First-principles data

When Zr12TiIn3 in P4/mmm is calculated with r2SCAN, the plasma frequency is 2.61 eV, the root-mean-square Fermi velocity is 2.47 ×10⁵ m/s, the electrical resistivity times electron MFP is 19.2 ×10⁻¹⁶ Ω m², the minimum plasma frequency is 2.35 eV, the maximum plasma energy ħω_p is 2.73 eV and the resistivity × MFP along the best axis is 17.0 ×10⁻¹⁶ Ω m².
When Ca₄IrIn in P1̄, No. 2 is calculated with r2SCAN, the plasma frequency is 2.17 eV, the root-mean-square Fermi velocity is 3.66 ×10⁵ m/s, the electrical resistivity times electron MFP is 41.2 ×10⁻¹⁶ Ω m², the minimum plasma frequency is 1.85 eV, the maximum plasma energy ħω_p is 2.58 eV and the resistivity × MFP along the best axis is 31.3 ×10⁻¹⁶ Ω m².
We ran r2SCAN on BiSc₄N₃ in P6₃/mmc, No. 194 and found that its plasma frequency is 4.42 eV, its root-mean-square Fermi velocity is 5.75 ×10⁵ m/s, its electrical resistivity times electron MFP is 16.3 ×10⁻¹⁶ Ω m², its minimum plasma frequency is 2.53 eV, its maximum plasma energy ħω_p is 5.11 eV and its resistivity × MFP along the best axis is 12.8 ×10⁻¹⁶ Ω m².
When CaAg2Zn10 in Fmmm is calculated with r2SCAN, the plasma frequency is 6.01 eV, the root-mean-square Fermi velocity is 8.19 ×10⁵ m/s, the electrical resistivity times electron MFP is 12.2 ×10⁻¹⁶ Ω m², the minimum plasma frequency is 5.59 eV, the maximum plasma energy ħω_p is 6.75 eV and the resistivity × MFP along the best axis is 10.6 ×10⁻¹⁶ Ω m².
We ran r2SCAN on Sr2ZnGa3 in Fmmm and found that its plasma frequency is 3.71 eV, its root-mean-square Fermi velocity is 4.72 ×10⁵ m/s, its electrical resistivity times electron MFP is 19.1 ×10⁻¹⁶ Ω m², its minimum plasma frequency is 2.39 eV, its maximum plasma energy ħω_p is 4.25 eV and its resistivity × MFP along the best axis is 15.4 ×10⁻¹⁶ Ω m².
We ran r2SCAN on MgTiAu6 in C2/m and found that its plasma frequency is 3.03 eV, its root-mean-square Fermi velocity is 3.81 ×10⁵ m/s, its electrical resistivity times electron MFP is 22.9 ×10⁻¹⁶ Ω m², its minimum plasma frequency is 2.49 eV, its maximum plasma energy ħω_p is 3.28 eV and its resistivity × MFP along the best axis is 19.4 ×10⁻¹⁶ Ω m².
We ran r2SCAN on CoIrCuSi in F-43m and found that its plasma frequency is 4.97 eV, its root-mean-square Fermi velocity is 6.56 ×10⁵ m/s and its electrical resistivity times electron MFP is 13.4 ×10⁻¹⁶ Ω m².
When LiBaCu₂P₂ in P3̄m1, No. 164 is calculated with r2SCAN, the plasma frequency is 3.51 eV, the root-mean-square Fermi velocity is 4.52 ×10⁵ m/s, the electrical resistivity times electron MFP is 19.2 ×10⁻¹⁶ Ω m², the minimum plasma frequency is 2.94 eV, the maximum plasma energy ħω_p is 3.77 eV and the resistivity × MFP along the best axis is 17.3 ×10⁻¹⁶ Ω m².
We ran r2SCAN on W₂RhPt₆ in C2/m, No. 12 and found that its plasma frequency is 5.16 eV, its root-mean-square Fermi velocity is 4.47 ×10⁵ m/s, its electrical resistivity times electron MFP is 8.84 ×10⁻¹⁶ Ω m², its minimum plasma frequency is 3.45 eV, its maximum plasma energy ħω_p is 7.28 eV and its resistivity × MFP along the best axis is 4.66 ×10⁻¹⁶ Ω m².
When Fr₂CuBrCl₃ in I4mm, No. 107 is calculated with r2SCAN+rVV10, the plasma frequency is 1.41 eV, the root-mean-square Fermi velocity is 4.51 ×10⁵ m/s, the electrical resistivity times electron MFP is 112 ×10⁻¹⁶ Ω m², the minimum plasma frequency is 0.14 eV, the maximum plasma energy ħω_p is 1.73 eV and the resistivity × MFP along the best axis is 74.8 ×10⁻¹⁶ Ω m².
When Pd3Pt4In in I4/mmm is calculated with r2SCAN, the plasma frequency is 4.61 eV, the root-mean-square Fermi velocity is 3.30 ×10⁵ m/s, the electrical resistivity times electron MFP is 9.80 ×10⁻¹⁶ Ω m², the minimum plasma frequency is 3.18 eV, the maximum plasma energy ħω_p is 5.17 eV and the resistivity × MFP along the best axis is 8.17 ×10⁻¹⁶ Ω m².
When PuFeAl in C2/m, No. 12 is calculated with r2SCAN, the plasma frequency is 2.69 eV, the root-mean-square Fermi velocity is 2.75 ×10⁵ m/s, the electrical resistivity times electron MFP is 21.8 ×10⁻¹⁶ Ω m², the minimum plasma frequency is 2.08 eV, the maximum plasma energy ħω_p is 3.09 eV and the resistivity × MFP along the best axis is 14.6 ×10⁻¹⁶ Ω m².
When MgRh₃In₂ in P4/mmm, No. 123 is calculated with r2SCAN, the plasma frequency is 4.61 eV, the root-mean-square Fermi velocity is 7.30 ×10⁵ m/s, the electrical resistivity times electron MFP is 19.8 ×10⁻¹⁶ Ω m², the minimum plasma frequency is 4.09 eV, the maximum plasma energy ħω_p is 4.84 eV and the resistivity × MFP along the best axis is 18.3 ×10⁻¹⁶ Ω m².
We ran r2SCAN+rVV10 on La₂BiSb₄ in P4̄m2, No. 115 and found that its plasma frequency is 3.19 eV, its root-mean-square Fermi velocity is 5.72 ×10⁵ m/s, its electrical resistivity times electron MFP is 31.0 ×10⁻¹⁶ Ω m², its minimum plasma frequency is 1.33 eV, its maximum plasma energy ħω_p is 3.79 eV and its resistivity × MFP along the best axis is 22.5 ×10⁻¹⁶ Ω m².
We ran r2SCAN+rVV10 on Ba₄Se in Pm3̄m, No. 221 and found that its plasma frequency is 1.86 eV, its root-mean-square Fermi velocity is 2.60 ×10⁵ m/s and its electrical resistivity times electron MFP is 38.0 ×10⁻¹⁶ Ω m².
We ran r2SCAN on Sc₄RuCu in P4/mmm, No. 123 and found that its plasma frequency is 2.87 eV, its root-mean-square Fermi velocity is 3.38 ×10⁵ m/s, its electrical resistivity times electron MFP is 21.1 ×10⁻¹⁶ Ω m², its minimum plasma frequency is 2.75 eV, its maximum plasma energy ħω_p is 3.10 eV and its resistivity × MFP along the best axis is 17.0 ×10⁻¹⁶ Ω m².
We ran r2SCAN on Y₃W₂N₆ in I4/mmm, No. 139 and found that its plasma frequency is 3.63 eV, its root-mean-square Fermi velocity is 5.65 ×10⁵ m/s, its electrical resistivity times electron MFP is 22.9 ×10⁻¹⁶ Ω m², its minimum plasma frequency is 1.50 eV, its maximum plasma energy ħω_p is 4.32 eV and its resistivity × MFP along the best axis is 16.6 ×10⁻¹⁶ Ω m².
We ran r2SCAN+rVV10 on Ag₅Br₅Cl₂ in P1̄, No. 2 and found that its plasma frequency is 1.64 eV, its root-mean-square Fermi velocity is 2.63 ×10⁵ m/s, its electrical resistivity times electron MFP is 54.8 ×10⁻¹⁶ Ω m², its minimum plasma frequency is 0.36 eV, its maximum plasma energy ħω_p is 2.75 eV and its resistivity × MFP along the best axis is 20.3 ×10⁻¹⁶ Ω m².
We ran r2SCAN on Sr₆Au₂N in P2₁/c, No. 14 and found that its plasma frequency is 2.08 eV, its root-mean-square Fermi velocity is 3.25 ×10⁵ m/s, its electrical resistivity times electron MFP is 39.4 ×10⁻¹⁶ Ω m², its minimum plasma frequency is 1.93 eV, its maximum plasma energy ħω_p is 2.16 eV and its resistivity × MFP along the best axis is 36.8 ×10⁻¹⁶ Ω m².
We ran r2SCAN on NbNiZn in P6̄2m, No. 189 and found that its plasma frequency is 3.79 eV, its root-mean-square Fermi velocity is 4.06 ×10⁵ m/s, its electrical resistivity times electron MFP is 15.0 ×10⁻¹⁶ Ω m², its minimum plasma frequency is 1.59 eV, its maximum plasma energy ħω_p is 6.17 eV and its resistivity × MFP along the best axis is 6.20 ×10⁻¹⁶ Ω m².
We ran r2SCAN on MgRh3Ir2 in C2/m and found that its plasma frequency is 5.09 eV, its root-mean-square Fermi velocity is 3.90 ×10⁵ m/s, its electrical resistivity times electron MFP is 8.71 ×10⁻¹⁶ Ω m², its minimum plasma frequency is 2.99 eV, its maximum plasma energy ħω_p is 6.49 eV and its resistivity × MFP along the best axis is 5.66 ×10⁻¹⁶ Ω m².
When CoPt₈Cu₂ in C2/m, No. 12 is calculated with r2SCAN, the plasma frequency is 3.45 eV, the root-mean-square Fermi velocity is 2.83 ×10⁵ m/s, the electrical resistivity times electron MFP is 13.8 ×10⁻¹⁶ Ω m², the minimum plasma frequency is 3.19 eV, the maximum plasma energy ħω_p is 3.64 eV and the resistivity × MFP along the best axis is 11.7 ×10⁻¹⁶ Ω m².
We ran r2SCAN on NiZnBi in P2₁/m, No. 11 and found that its plasma frequency is 4.69 eV, its root-mean-square Fermi velocity is 6.92 ×10⁵ m/s, its electrical resistivity times electron MFP is 16.1 ×10⁻¹⁶ Ω m², its minimum plasma frequency is 3.74 eV, its maximum plasma energy ħω_p is 5.20 eV and its resistivity × MFP along the best axis is 13.0 ×10⁻¹⁶ Ω m².
When ScZrIr6 in P4/mmm is calculated with r2SCAN, the plasma frequency is 5.72 eV, the root-mean-square Fermi velocity is 4.27 ×10⁵ m/s, the electrical resistivity times electron MFP is 7.56 ×10⁻¹⁶ Ω m², the minimum plasma frequency is 5.29 eV, the maximum plasma energy ħω_p is 5.92 eV and the resistivity × MFP along the best axis is 7.14 ×10⁻¹⁶ Ω m².